Calculated properties

cubic CaO(100) covered by cubic MgAg(100) by r2SCAN+rVV10 with HSE06 band edges (remark: this method failed a lab check: a barrier's change between two metals on one substrate) → electron injection barrier 0.492 eV, hole injection barrier 4.82 eV
Co$_{6}$Ir [P$\bar{3}$m1, No. 164] by DFT (r2SCAN) → ρ$_{calc}$ 11.37 g/cc, energy of cohesion 5.05 eV per atom, density of states at the Fermi level 0.76 per eV per atom
Li$_{2}$Mg$_{5}$In$_{2}$O$_{9}$ [Cm, No. 8] by r2SCAN+rVV10 → theoretical VBM–CBM gap 3.74 eV
Zr$_{8}$Pt$_{3}$Ag [P4/mmm, No. 123] by DFT (r2SCAN) → R(450 nm) 58 %, R(550 nm) 59 %, R(633 nm) 62 %, R(650 nm) 62 %